First-principles data

monoclinic Mn2Ti3O8 (space group C2/m); r2SCAN+U; magnetic moment: 0.00 μB/formula unit
trigonal Na2Li2Cu3Ge2C6 (space group P-3m1); PBEsol; magnetic moment: 0.00 μB/formula unit